Computed values

| formula | functional | remark | inverse interface capacitance 1/Ci (ions relaxed) [m²/F] | extra SiO₂-equivalent thickness with electronic and lattice screening [Å] |
|---|---|---|---|---|
| graphene with a SiO2 (101) [P41212] overlayer | r2SCAN+rVV10 | an idealized interface; this method failed its lab check | -13.3 | -4.6 |